DFT results

When the Li1 O2 Ta1 (10-10) surface (space group P6₃/mmc) (Ta (out of TaO₂) termination above 2 O (out of TaO₂) and 2 Li, from the bulk band edges) is calculated with HSE, the surface electron affinity is 1.5 eV.
We ran HSE on the Cs2 Se4 Sn2 Sr1 (010) surface (space group C2/m) (film 8.5 angstroms in thickness) (remark: doubtful: the cells may differ in a second way, such as a distortion that only some of them made, so their differences needn't come from the stated change) and found that its surface electron affinity is 2.6 eV.
We ran r²SCAN on the (100) surface of juangodoyite Na2Cu(CO3)2 (space group P21/c) (ending in NaO over O, from the bulk band edges) and found that its surface electron affinity is 4.3 eV.
When the B1 Cu1 S1 Se1 (012) surface (space group I2₁2₁2₁) (S termination above Cu₂B₂Se₂, from the bulk band edges) is calculated with HSE, the surface electron affinity is 3.2 eV.
We ran r²SCAN on the Bi1 Ca2 Mn1 O6 (010) surface (space group C2/m) (film 5.6 angstroms in thickness) (remark: not the ground state) and found that its surface electron affinity is 4.6 eV.
We ran r²SCAN on the (100) surface of half-Heusler ScPdSb (space group F-43m) (ending in Pd over ScSb, from the bulk band edges) and found that its surface electron affinity is 3.4 eV.
When the (110) surface of Al8SbAs7 (space group F-43m) (ending in Al4SbAs3 over Al4As4, from the bulk band edges) is calculated with r²SCAN, the surface electron affinity is 4.0 eV.
When the Ba2 Nb1 O6 Tb1 (110) surface (space group I4/m) (O termination above TbNbO₂, from the bulk band edges) is calculated with HSE (remark: 4f levels left out), the surface electron affinity is 1.7 eV.
When the Li3 Nb1 O4 (10-1) surface (space group P2/c) (Li3 Nb1 O4 termination above Li3 Nb1 O4, from the bulk band edges) is calculated with r²SCAN, the surface electron affinity is 2.5 eV.
When the cubic antiperovskite Ca₃BiN (100) surface (half a layer of Ca₂N termination above CaBi, from the bulk band edges) is calculated with HSE, the surface electron affinity is 1.3 eV.
We ran HSE on the (10-1) surface of Sr2CaWO6 (space group P21/c) (ending in O over O and O, from the bulk band edges) and found that its surface electron affinity is 2.5 eV.
When the CrVO4-type InPO₄ (112) surface (O termination above O and O, from the bulk band edges) is calculated with r²SCAN, the surface electron affinity is 5.0 eV.
When the Ca1 Ni1 O7 P2 (100) surface (space group P-1) (O termination above O and O, from the bulk band edges) is calculated with HSE, the surface electron affinity is 2.6 eV.
We ran r²SCAN on an atomically thin sheet of Br1 I1 Na2 (remark: doubtful) and found that its electron affinity is 1.7 eV.
We ran r²SCAN on the Gd2 O14 S2 Te2 Zn1 (001) surface (space group P-1) (half a layer of Zn termination above O, from the bulk band edges) and found that its surface electron affinity is 2.2 eV.
When the B2 Ba1 Ga2 O7 (100) surface (space group Cmcm) (half a layer of BaO termination above B, from the bulk band edges) is calculated with r²SCAN, the surface electron affinity is 1.2 eV.
We ran HSE on the (001) surface of Sr2GaSbO6 (space group I4/m) (ending in Sr2O2 over GaSbO4, from the bulk band edges) and found that its surface electron affinity is 1.6 eV.
We ran HSE on the (112) surface of Hf3GeO8 (space group I-42m) (ending in O over O and 2 O, from the bulk band edges) and found that its surface electron affinity is 1.9 eV.
We ran HSE on the As4 Mg1 Si2 Zn1 (101) surface (space group I-4) (half a layer of As termination above Zn, from the bulk band edges) and found that its surface electron affinity is 3.3 eV.
We ran HSE on the Ca3 Mn1 Ni1 O6 (02-21) surface (space group R-3c) (O (out of CaNiO₂) termination above O and Ca, from the bulk band edges) and found that its surface electron affinity is 2.0 eV.
We ran r2SCAN+rVV10 on the Ga4 Se3 Te3 (010) surface (space group Cm) (film 6.1 angstroms in thickness) and found that its surface electron affinity is 4.0 eV.
We ran r2SCAN+rVV10 on the alpha-PbO (103) surface (space group P4/nmm) (Pb termination above O, from the bulk band edges) and found that its surface electron affinity is 3.2 eV.
When the O2 Te1 (110) surface (space group C2/c) (O termination above Te, from the bulk band edges) is calculated with HSE, the surface electron affinity is 2.5 eV.
When the Ca1 Co2 F6 (10-10) surface (space group P-31m) (half a layer of CaF₂ termination above CoF₂, from the bulk band edges) is calculated with r2SCAN+U, the surface electron affinity is 2.3 eV.